Simulation summary

With r²SCAN+rVV10, we obtain for K2Sb3Te6 (C2/m) an ωp,a of 2.43 eV, an intraband plasma frequency for b-axis polarisation of 2.40 eV, a c-axis plasma frequency of 0.86 eV and a largest principal value of the plasma frequency tensor of 2.43 eV.
With r²SCAN+rVV10, we obtain for rock-salt YTe (Fm-3m) an ωp,a of 5.93 eV, an intraband plasma frequency for b-axis polarisation of 5.93 eV, a c-axis plasma frequency of 5.93 eV and a largest principal value of the plasma frequency tensor of 5.93 eV.